crystal	space group	system	functional	remark	result
Cu<sub>2</sub>TaTiGe<sub>4</sub>	P4mm, no. 99	-	r2SCAN	metallic, and in good metals electrons carry most of the heat	electronic thermal conductivity by Wiedemann Franz at 300 K 40 W/(m K); bulk over shear modulus 1.63; longitudinal sound speed 5.40 km/s; transverse sound speed 3.14 km/s; mean sound speed 3.48 km/s; Debye temperature 421 K; minimum lattice thermal conductivity 1.1 W/(m K)
ordered In<sub>0.2</sub>Al<sub>0.8</sub>Sb	Imm2, no. 44	(010) surface, AlSb-terminated, with AlSb and InSb beneath, from the bulk band edges	HSE06	-	surface electron affinity 3.45 eV
CuPd<sub>2</sub>Zr	Pmmn, no. 59	-	r2SCAN	-	net magnetic moment 0.00 μB per atom
Ho<sub>2</sub>Si<sub>4</sub>CN<sub>6</sub>	P2<sub>1</sub>/c, no. 14	vanadium atom occupying a Ho lattice site, site 4e at 0.16 0.09 0.42, in the growth that favours it most	r2SCAN with HSE06 band edges	-	formation energy with Fermi level at valence band top (charge +1) 0.84 eV; formation energy with Fermi level at valence band top (charge 0) 2.10 eV; formation energy with Fermi level at valence band top (charge -1) 4.47 eV
quaternary Heusler CoFeMnGe	-	-	r2SCAN	-	volume 11.4 Å³ per atom
ordered Na<sub>0.5</sub>Li<sub>0.5</sub>ZnBr<sub>3</sub>	C2/c, no. 15	-	r2SCAN+rVV10	-	electron mass (at 3° from a) 0.36 m_e; electron mass (at 3° from the normal to the ab plane) 0.38 m_e; electron mass (along b) 0.42 m_e
Au(111) on LiTaO3(10−10) (lithium niobate structure)	-	-	r2SCAN+rVV10	-	spacing 2.19 Å
Cr<sub>3</sub>GeC	Cmcm, no. 63	j: 0.45, double counting: fixed, bands: r2scan, kelvin: 600	r2SCAN+DMFT at 600 K with J = 0.45 eV and a fixed double counting, paramagnetic	-	paramagnet's gap by DMFT 0.0 eV; mass enhancement by DMFT 1.41; electronic heat capacity coefficient γ by DMFT, per formula unit 20.6 mJ/(mol K²)
Ru<sub>5</sub>Mn<sub>2</sub>Cr	Cm, no. 8	-	r2SCAN	-	field gradient Vzz (Cr) 0.62 ×10²¹ V/m²; field gradient's asymmetry (Cr) 0.57; quadrupole coupling size (Cr) 2.24 MHz; highest NQR line (Cr) 1.18 MHz
TaGeAs	P4/nmm, no. 129	-	r2SCAN	-	density 10.74 g/cm³; energy above competing phases 33 meV/atom; cohesive energy 5.29 eV/atom; states at Fermi level 0.26 per eV per atom
CuCo<sub>2</sub>Si<sub>2</sub>	P4/mbm, no. 127	Rh atom occupying a Co lattice site (RhCo), 1 in 12	HISS	-	density of states within about 0.4 eV of the Fermi level 0.185 states/eV per atom
NiCo<sub>6</sub>Ti<sub>5</sub>	Immm, no. 71	-	PBEsol	-	volume 12.1 Å³ per atom
BaRhP<sub>2</sub>O<sub>8</sub>	C2/m, no. 12	-	r2SCAN	-	vibrational free energy (50 K) 86 meV/atom; vibrational free energy (100 K) 84 meV/atom; vibrational free energy (200 K) 75 meV/atom; vibrational free energy (298 K) 60 meV/atom; vibrational free energy (600 K) -18 meV/atom; vibrational free energy (1000 K) -174 meV/atom
Al<sub>5</sub>Cu<sub>2</sub>Ru<sub>3</sub>	P2/m, no. 10	-	LDA (VWN)	-	density of states within about 0.2 eV of the Fermi level 0.273 states/eV per atom
InIrRhTi	I-4m2, no. 119	-	r2SCAN	-	field gradient Vzz (Ti) -0.62 ×10²¹ V/m²; field gradient's asymmetry (Ti) 0.00; quadrupole coupling size (Ti) 3.69 MHz; highest NQR line (Ti) 0.791 MHz; field gradient's asymmetry (Rh) 0.00
Nb6Mn6BeSi3BP	P3	double counting: fixed, bands: pbesol, kelvin: 600	PBEsol+DMFT at 600 K with no U on the anions and a fixed double counting, paramagnetic	-	paramagnet's gap by DMFT 0.0 eV; mass enhancement by DMFT 2.16; electronic heat capacity coefficient γ by DMFT, per formula unit 64.9 mJ/(mol K²); paramagnet's largest lasting local moment along one axis by DMFT 1.10 μB; largest instantaneous local moment along one axis by DMFT 2.32 μB